Compound, Symmetry, Theory, Remark, Result
MgWIr2, P4/mmm, r2SCAN meta-GGA, -, EFG tensor eigenvalue Vzz for Mg 0.01 ×10²¹ V/m²
monoclinic V12Ag11O36, "Cm, #8", r2SCAN meta-GGA, the magnetic order is undecided, largest atom-resolved magnetic moment 0.31 Bohr magnetons; energy of the lowest non-ferromagnetic order relative to the ferromagnetic state -3 meV per magnetic atom